Computed values

r2SCAN meta-GGA run on YCuSb2 in P4/nmm, tetragonal finished: volume of the conventional unit cell (Z = 2) = 183.0 Å³
PET-MAD-S 1.6 (machine-learned potential) run on HfPtZnCu in I-4m2, tetragonal finished: volume of the conventional unit cell (8 atoms) = 122.2 Å³
EAM (force field) run on Au7Cu2 in P-31m, trigonal finished: volume of the conventional unit cell (9 atoms) = 143.5 Å³
HSE06+D3 run on BeGeF4 in P21/m, monoclinic finished: volume of the conventional unit cell = 162.2 Å³, number of formula units Z = 2
HSE06 hybrid DFT run on Ba2PbWO6 in C2/m, monoclinic finished: volume of the conventional unit cell (20 atoms) = 322.4 Å³, volume per atom = 16.12 Å³
rev-vdW-DF2 run on alpha-PtO2 in P-3m1, trigonal finished: volume of the conventional unit cell = 35.09 Å³, number of atoms in the cell = 3, volume per atom = 11.70 Å³
SevenNet-l3i5 (machine-learned potential) run on Sc3AlN4 in C2/m, monoclinic finished: volume of the conventional unit cell = 173.8 Å³, number of formula units Z = 2, volume per atom = 10.86 Å³
r2SCAN meta-GGA run on Fe7Al in Im-3m, cubic finished: volume of the conventional unit cell = 190.6 Å³, number of atoms in the cell = 16
vdW-DF-cx run on MnFe2Co in Pmmm finished: volume of the conventional unit cell (4 atoms) = 43.75 Å³
HISS run on LaNiSi2 in R-3m, rhombohedral finished: volume of the conventional unit cell (hexagonal axes, Z = 3) = 215.8 Å³
PET-OMat-S (machine-learned potential) run on CoNiCu in P3m1 finished: volume of the conventional unit cell (Z = 1) = 33.40 Å³, volume per atom = 11.13 Å³
DFT (PBEsol) run on Ag2CuSn in Pmn21, orthorhombic finished: volume of the conventional unit cell (Z = 2) = 134.2 Å³
SevenNet-0+D3(BJ) (machine-learned potential) run on beta-NaFeO2-type MgSiN2 finished: volume of the conventional unit cell (16 atoms) = 169.4 Å³
r2SCAN+rVV10 run on Cd2GeSiAs4 in I-4 finished: volume of the conventional unit cell = 388.6 Å³, number of atoms in the cell = 16
r2SCAN+rVV10 run on Cs2PbB6O12 in R-3c, rhombohedral finished: volume of the conventional unit cell (hexagonal axes, Z = 6) = 1704 Å³, volume per atom = 13.52 Å³
DFT (PBEsol) run on Nb2CrFeRu2 in C2/m finished: volume of the conventional unit cell (Z = 2) = 168.7 Å³, volume per atom = 14.06 Å³
r2SCAN+rVV10 run on Y6Ge2SiSe3 in C2/m, monoclinic finished: volume of the conventional unit cell = 593.8 Å³, number of atoms in the cell = 24
GFN1-xTB (tight binding) run on RuCu8 in I4/mmm finished: volume of the conventional unit cell (Z = 2) = 251.7 Å³, volume per atom = 13.98 Å³
r2SCAN+SOC run on TiPdCu in I4mm, tetragonal finished: volume of the conventional unit cell (Z = 2) = 85.21 Å³
r2SCAN meta-GGA run on Hf2TaSn in P4/mmm, tetragonal finished: volume of the conventional unit cell = 82.52 Å³, number of formula units Z = 1
DFT (PBE) run on L11 NiCu finished: volume of the conventional unit cell (hexagonal axes, Z = 3) = 67.95 Å³, volume per atom = 11.33 Å³
r2SCAN meta-GGA run on Pa3Pd7P4 in C2/m, monoclinic finished: volume of the conventional unit cell (Z = 2) = 472.9 Å³
DFT (PBE) run on U3N2Se2 in R-3m, rhombohedral finished: volume of the conventional unit cell (hexagonal axes, Z = 3) = 401.7 Å³
HSE06 hybrid DFT run on La2CoSn in R3m, rhombohedral finished: volume of the conventional unit cell (hexagonal axes, 12 atoms) = 325.9 Å³